Simulation summary

1. TiSi3O8 (Pmmm): PET-OMAD-S (machine-learned potential) volume of the conventional unit cell (Z = 1) 102.2 Å³, volume per atom 8.514 Å³
2. Sc2RuAl (P4/mmm): DFT-PBE volume of the conventional unit cell 72.32 Å³, number of formula units Z 1, volume per atom 18.08 Å³
3. TlSbO2 (C2/c): r2SCAN+rVV10 volume of the conventional unit cell (Z = 4) 318.2 Å³, volume per atom 19.89 Å³
4. Cu12AuGa3 (P4/mmm): DFT-r2SCAN volume of the conventional unit cell 198.1 Å³, number of formula units Z 1
5. SiCl4 (C2/c): rev-vdW-DF2 (remark: doubtful: two programs disagree under rev-vdW-DF2) volume of the conventional unit cell (Z = 4) 549.7 Å³, volume per atom 27.48 Å³
6. BaLuAgTe3 (Cmcm): r2SCAN+rVV10 volume of the conventional unit cell (Z = 4) 751.2 Å³
7. CoNiCuAl2 (P3m1): HSE12s+SOC (remark: doubtful: this method may have relaxed the cell to another structure than the given one) volume of the conventional unit cell 68.45 Å³, number of atoms in the cell 5, volume per atom 13.69 Å³
8. V3ZnCu (I4mm): DFT (LDA) volume of the conventional unit cell (Z = 2) 124.1 Å³
9. In5AlN6 (Cm): DFT-PBEsol volume of the conventional unit cell (Z = 2) 347.7 Å³, volume per atom 14.49 Å³
10. MgAg3ZnGa (P21/m): DFT-r2SCAN volume of the conventional unit cell (12 atoms) 204.1 Å³, volume per atom 17.01 Å³
11. NdZn3 (Pnma): DFT-r2SCAN volume of the conventional unit cell 308.2 Å³, number of atoms in the cell 16
12. TaWMo2Ge4Si4 (Imm2): DFT-PBEsol volume of the conventional unit cell 344.0 Å³, number of formula units Z 2
13. TiTaNb2Co8 (P3m1): DFT-PBEsol volume of the conventional unit cell (Z = 1) 144.9 Å³
14. LaMgAuTe3 (P21/m): r2SCAN+rVV10 volume of the conventional unit cell 342.4 Å³, number of atoms in the cell 12
15. Cu (Fm-3m): GFN1-xTB (tight binding) volume of the conventional unit cell 55.96 Å³, number of atoms in the cell 4
16. In3S4 (C2/m): DFT-r2SCAN volume of the conventional unit cell 318.8 Å³, number of formula units Z 2